First-principles data

Q: What does DFT (PBEsol) give for rhombohedral BAl3Sb4 (space group R3m)?
A: The D(E) averaged from about 0.2 eV below to about 0.2 eV above E_F is 0.036 states/eV per atom.

Q: What does r²SCAN with HSE06 band edges give for the point defect Se_i in orthorhombic BiCuPdSe3 (space group P2_12_12_1) (in the growth limit that most favours this defect)?
A: The defect formation energy of the +2 charge state for E_F at the valence band edge is 1.78 eV, the defect formation energy of the +1 charge state for E_F at the valence band edge is 1.45 eV, the defect formation energy of the 0 charge state for E_F at the valence band edge is 1.89 eV, the defect formation energy of the -1 charge state for E_F at the valence band edge is 3.46 eV and the defect formation energy of the -2 charge state for E_F at the valence band edge is 4.41 eV.

Q: What does r²SCAN+rVV10 give for amorphous Al72Hf12Zr9Y7 oxide (remark: a learned potential made the glass)?
A: The ε_∞ is 3.34 and the static dielectric constant ε_0 is 11.9.

Q: What does DFT (r2SCAN) give for monoclinic K2C2O4·H2O (space group C2/c)?
A: The F_vib including zero-point energy at 50 K is 131 meV/atom, the F_vib including zero-point energy at 100 K is 129 meV/atom, the F_vib including zero-point energy at 200 K is 118 meV/atom, the F_vib including zero-point energy at 298 K is 100 meV/atom, the F_vib including zero-point energy at 600 K is 16 meV/atom and the F_vib including zero-point energy at 1000 K is -141 meV/atom.

Task: estimate the MACE-MPA-0 (machine-learned potential) result for monoclinic In2Si2O7 (space group P2_1/c).
Answer: E_form -2.41 eV atom⁻¹

Q: What does hybrid DFT (HSE06) give for rhombohedral BSe (space group R-3m)?
A: The computed single-layer band gap is 3.86 eV.

Q: What does G0W0+BSE give for cubic SeF6 (space group Im-3m) (at 6 gigapascals)?
A: The binding energy of the first direct exciton is 3.666 eV, the lowest bright exciton energy is 7.008 eV and the n at 589 nm including e–h interaction is 1.439.

Task: estimate the PBEsol on HSE06 bands+SOC result for electron carriers in chalcopyrite CuBS2.
Answer: maximum phonon energy 86 meV

Task: estimate the hybrid DFT (HSE06) result for the (114) surface of AgAl3As2Te2 (space group P-4m2) (ending in AlAsTe over AgAl, from the bulk band edges).
Answer: surface electron affinity χ 3.70 eV

Q: What does r²SCAN+rVV10 give for LaScO3 (001) with an AlInAs2 (112) [zincblende (110)] overlayer?
A: The work per unit area to separate the interface into two free surfaces is 1.55 J m⁻², the shortest nearest-neighbor distance across the interface is 1.78 Å and the interfacial dipole is 1.67 eV.

Q: What does hybrid DFT (HSE06) give for tetragonal La5Zn2Sn (space group I4/mcm)?
A: The D(E) averaged from about 0.4 eV below to about 0.4 eV above E_F is 0.895 states/eV per atom.

Task: estimate the DFT (r2SCAN) result for cubic GaCr5Se8 (space group F-43m).
Answer: occupied Se 4p band centre relative to E_F -3.48 eV